## C18H12CuKN2O2 (space group P-1), (010) surface, ending in H over H (out of CH), half a plane of H, C, half a plane of C, C (out of C2H), half a plane of C, half a plane of C, H, CH (out of C2H), half a plane of C, H, N, half a plane of H, C (out of CH), H, 2 C, C and H
r2SCAN+rVV10 results
outer atoms move out from slab middle (H): 0.00 Å

## (10-1) Sb2AsS2 surface (space group C2/m), S termination above Sb
r2SCAN+rVV10 results
outer atoms move out from slab middle (S): 0.27 Å

## (110) CdHg3Te4 surface (space group Pmn21), HgTe termination above HgTe, HgTe and CdTe
r2SCAN+rVV10 results
outer atoms move out from slab middle (Hg): -0.72 Å
outer atoms move out from slab middle (Te): 0.15 Å

## (110) spinel CdY2S4 surface, half a layer of Y termination above S
r2SCAN+rVV10 results
outer atoms move out from slab middle (Y): -0.16 Å

## (011) Al2Sr3Si2 surface (space group Immm), half a layer of Sr termination above Sr and Si
r2SCAN meta-GGA results
outer atoms move out from slab middle (Sr): -0.17 Å

## (101) Ni3Ge surface (space group I4/mmm), half a layer of Ni termination above Ni and Ge
r2SCAN meta-GGA results
outer atoms move out from slab middle (Ni): -0.22 Å

## SrMg2Sb2 (space group P-3m1), (10-11) surface, ending in Mg over Sb
r2SCAN+rVV10 results
outer atoms move out from slab middle (Mg): -0.39 Å

## (20-1) Bi2S3O12 surface (space group C2/c), O termination above O and 2 O
r2SCAN meta-GGA results
outer atoms move out from slab middle (O): -0.05 Å

## BiMgO(AsO4) (space group P-1), (010) surface, ending in O over As
r2SCAN meta-GGA results
outer atoms move out from slab middle (O): -0.37 Å

## (111) cubic Pd3Np surface, Pd3Np termination above Pd3Np
r2SCAN meta-GGA results
outer atoms move out from slab middle (Np): 0.18 Å
outer atoms move out from slab middle (Pd): -0.07 Å

## (121) Cu4Sc3Si4 surface (space group Immm), Cu termination above Si
r2SCAN meta-GGA results
outer atoms move out from slab middle (Cu): -0.20 Å

## NdNi2Sn2 (space group P4/nmm), (100) surface, ending in NdNi2Sn2 over NdNi2Sn2
r2SCAN meta-GGA results
outer atoms move out from slab middle (Nd): -0.22 Å

## (10-11) BiCa3O6 surface (space group R-3), half a layer of Bi termination above CaO2
r2SCAN meta-GGA results
outer atoms move out from slab middle (Bi): -0.01 Å

## (111) Bi2Ti surface (space group Fddd), Bi termination above 2 Bi
r2SCAN meta-GGA results
outer atoms move out from slab middle (Bi): -0.14 Å

## (110) Ti4GeSi7 surface (space group P-1), TiGe termination above Si
r2SCAN meta-GGA results
outer atoms move out from slab middle (Ti): -0.21 Å
outer atoms move out from slab middle (Ge): 0.21 Å

## (10-11) Al2SrSi2 surface (space group P-3m1), Al termination above Si
r2SCAN meta-GGA results
outer atoms move out from slab middle (Al): -0.40 Å